Calculated properties

Crystal; Symmetry; System; Functional; Remark; Result
Cr4Si5Zr2; No. 72; -; DFT-r2SCAN; -; "stiffness coefficient c11 303 GPa; stiffness coefficient c12 67.1 GPa; stiffness coefficient c13 14.1 GPa; stiffness coefficient c22 317 GPa; stiffness coefficient c23 33.9 GPa; stiffness coefficient c33 279 GPa"
Dy2Pd2In; P4/mbm; -; DFT-r2SCAN; -; "CIE 1976 lightness 75; a* 3; b* coordinate in CIELAB colour space 0.00; CIELAB chroma C* 3"
CdTe/Zn0.1875Cd0.0625Mg0.75Te on CdTe(001); -; -; HSE06+SOC; -; "ΔEc (Zn0.1875Cd0.0625Mg0.75Te relative to CdTe) 0.758 eV; ΔEv (CdTe relative to Zn0.1875Cd0.0625Mg0.75Te) 0.436 eV; calculated bandgap of CdTe 1.27 eV; calculated bandgap of Zn0.1875Cd0.0625Mg0.75Te 2.46 eV"
Cu2O5Ru; No. 9; -; DFT-r2SCAN; -; magnetization M 0.00 μB per atom
HfN6Sc3Zr2; No. 12; -; DFT-r2SCAN; -; "volume-normalised absorption cross-section of a small spherical particle in water over 400–700 nm 42 μm²/μm³; volume-normalised absorption cross-section of a small spherical particle in water over 700–1350 nm 3.4 μm²/μm³"
V2RuGa; Immm; -; r2SCAN+SOC; -; "magnetocrystalline anisotropy constant 0.37 MJ/m³; magnetocrystalline energy 0.063 meV per magnetic atom"
Al4As4CdSe; No. 160; C_As, position 3a, x/a = 0, y/b = 0, z/c = 0.85; r2SCAN with HSE06 band edges; -; "trap level Et − Ev (0/−1) 0.09 eV; trap depth Ec − Et (0/−1) 2.15 eV"
MoPd9Ag2; P4/mmm; -; DFT-r2SCAN; -; "bare conduction-electron plasma energy Ep 3.52 eV; minimum unscreened plasma energy over polarizations 3.24 eV; lowest plasmon energy 7.94 eV; localised surface plasmon Q factor (−ε1/ε2) for 633 nm light 0.33; total solar absorptance of an opaque surface 32 %; T_lum (film thickness 10 nm) 16 %"
AsMgPd5; No. 123; -; DFT-HSE06; -; min. optical phonon freq. at Γ (imag. as negative) 87.35 cm^-1
AgCl4Rb2Tl; No. 63; -; r2SCAN+rVV10; -; atomic volume 31.6 Å^3/atom
alpha-HfO8W2; -; F_O, position 4a, x/a = 0.48, y/b = 0.48, z/c = 0.48; r2SCAN with HSE06 band edges; further charges may be stable; "zero-phonon line energy E_ZPL for capture of a hole by the defect with charge 0 4.06 eV; dFC (hole capture, initial charge state 0) 0.78 eV; ⟨ħω⟩ (h⁺ capture, initial q = 0) 102 meV; lower bound on the Huang–Rhys factor S for hole capture in charge state 0 7.7; ΔEb (classical, nonradiative hole capture, q = 0) 3.44 eV; PL band maximum ħω_max for radiative capture of a VBM hole in charge state 0 3.28 eV"
cubic perovskite CsHgF3; Pm-3m; -; DFT-r2SCAN; -; "energy above the convex hull 0.0 meV atom⁻¹; cohesive energy Ec 2.96 eV per atom; ρ 6.72 g/cm^3; SOC-corrected formation energy -2.191 eV per atom"
chalcopyrite InGaP2; I-42d; interstitial P; r2SCAN with HSE06 band edges; -; "trap level Et − Ev (+1/0) 0.99 eV; trap depth Ec − Et (+1/0) 0.97 eV; trap level Et − Ev (0/−1) 1.28 eV; trap depth Ec − Et (0/−1) 0.68 eV"
Ba2LaIrO6; C2/m; -; DFT-r2SCAN; -; "number of electrons in occupied 5d states per Ir atom 6.3; band center ε_5d − EF of occupied Ir states -4.61 eV; number of electrons in occupied 2p states per O atom 4.9; band center ε_2p − EF of occupied O states -3.47 eV"
CaNi2Si; No. 194; -; DFT-r2SCAN; -; incompressibility 89 GPa
CrRu3Ta6; No. 11; -; DFT-r2SCAN; -; "electric field gradient Vzz at Cr 3.29 ×10²¹ V/m²; electric field gradient asymmetry η at the chromium nucleus 0.37; Cr quadrupolar coupling magnitude 11.9 MHz; highest NQR transition frequency for Cr 6.10 MHz"